First-principles data

crystal	symmetry	functional	remark	result	experiment
hexagonal ZrNbAlC	P63mc, no. 186	r²SCAN	metallic, and in good metals electrons carry most of the heat	electronic thermal conductivity κe at 300 K estimated using the Wiedemann-Franz law 34 W m⁻¹ K⁻¹; Pugh's ratio B/G 1.43; longitudinal speed of sound 7.23 km s⁻¹; transverse sound velocity 4.35 km s⁻¹; mean acoustic wave velocity 4.81 km s⁻¹; Debye temperature θD 570 K; κph,min 1.4 W m⁻¹ K⁻¹	-
L10 FePt	P4/mmm, no. 123	r²SCAN	metallic, and in good metals electrons carry most of the heat	electronic thermal conductivity at 300 K from the Wiedemann–Franz law (PBEsol) 190 W m⁻¹ K⁻¹; Pugh's ratio B/G 2.46; longitudinal speed of sound 4.74 km s⁻¹; transverse sound velocity 2.43 km s⁻¹; mean acoustic wave velocity 2.72 km s⁻¹; Debye temperature θD 337 K; κph,min 0.92 W m⁻¹ K⁻¹	FePt (L1_0, P4/mmm): Debye temperature = 340 K (correlated Debye model)
cubic Ca3AlN	Pm-3m, no. 221	r²SCAN	metallic, and in good metals electrons carry most of the heat	electronic thermal conductivity κe at 300 K estimated using the Wiedemann-Franz law 27 W m⁻¹ K⁻¹; Pugh's ratio B/G 1.36; longitudinal speed of sound 6.83 km s⁻¹; transverse sound velocity 4.16 km s⁻¹; mean acoustic wave velocity 4.59 km s⁻¹; Debye temperature θD 478 K; κph,min 1.0 W m⁻¹ K⁻¹	-
orthorhombic Ca3Pd	Pnma, no. 62	r²SCAN	metallic, and in good metals electrons carry most of the heat	electronic thermal conductivity κe at 300 K estimated using the Wiedemann-Franz law 28 W m⁻¹ K⁻¹; Pugh's ratio B/G 2.08; longitudinal speed of sound 3.95 km s⁻¹; transverse sound velocity 2.14 km s⁻¹; mean acoustic wave velocity 2.39 km s⁻¹; Debye temperature θD 225 K; κph,min 0.46 W m⁻¹ K⁻¹	-